{"compound": "Ag2PbSiO4", "space_group": "I-4", "method": "DFT (r2SCAN)", "volume of the unit cell (Z = 2) [Å³]": 230.7}
{"compound": "BaSr2TeO6", "space_group": "R3", "method": "HSEsol", "volume of the unit cell (hexagonal axes) [Å³]": 450.0, "number of formula units Z": 3}
{"compound": "Ru₇Ni₃", "space_group": "P-6m2, hexagonal", "method": "PET-OMat-S (machine-learned potential)", "volume of the unit cell (Z = 1) [Å³]": 130.4}
{"compound": "Ca₅NbO₆", "space_group": "C2/m, monoclinic", "method": "DFT (PBEsol)", "volume of the unit cell [Å³]": 305.7, "number of atoms in the cell": 24, "volume per atom [Å³]": 12.74}
{"compound": "Ru₂WO₇", "space_group": "P2₁/c, monoclinic", "method": "r2SCAN+rVV10", "volume of the unit cell (Z = 8) [Å³]": 884.0}
{"compound": "HfNb₂CN₂", "space_group": "P3m1, trigonal", "method": "optB88-vdW", "volume of the unit cell (6 atoms) [Å³]": 67.70, "volume per atom [Å³]": 11.28}
{"compound": "CoIn₂", "space_group": "P4/mmm, tetragonal", "method": "BEEF-vdW", "volume of the unit cell (Z = 1) [Å³]": 60.72}
{"compound": "HfPt3S6Se2", "space_group": "P3m1", "method": "rVV10", "volume of the unit cell [Å³]": 250.7, "number of formula units Z": 1}
{"compound": "Rb₇V₂Cl₄F₇", "space_group": "I4/mmm, tetragonal", "method": "r2SCAN+U", "volume of the unit cell (Z = 2) [Å³]": 936.4}
{"compound": "KH₃Se₂O₆ (potassium trihydrogen selenite)", "space_group": "Pbcn, orthorhombic", "method": "MS2", "volume of the unit cell [Å³]": 662.4, "number of formula units Z": 4}
{"compound": "NaLaSn2O6", "space_group": "I-42m", "method": "MACE-MPA-0 (machine-learned potential)", "volume of the unit cell [Å³]": 265.4, "number of formula units Z": 2}
{"compound": "SiF₃", "space_group": "Fm-3m, cubic", "method": "WC", "volume of the unit cell [Å³]": 466.7, "number of formula units Z": 8}
{"compound": "ordered BeCdZn₀.₅Hg₀.₅S₃", "space_group": "Cm, monoclinic", "method": "DFT (PBEsol)", "volume of the unit cell (24 atoms) [Å³]": 482.9}
{"compound": "Cs2HgPBr6", "space_group": "P4/mmm", "method": "DFT (PBEsol)", "volume of the unit cell [Å³]": 320.3, "number of formula units Z": 1, "volume per atom [Å³]": 32.03}
{"compound": "ordered Hf₀.₂₅Ti₀.₇₅", "space_group": "Cmcm, orthorhombic", "method": "PET-OMat-S (machine-learned potential)", "volume of the unit cell (16 atoms) [Å³]": 299.0, "volume per atom [Å³]": 18.69}
{"compound": "Ga₂AlN₃", "space_group": "Cm, monoclinic", "method": "PBEsol+D3", "volume of the unit cell [Å³]": 270.6, "number of atoms in the cell": 24, "volume per atom [Å³]": 11.27}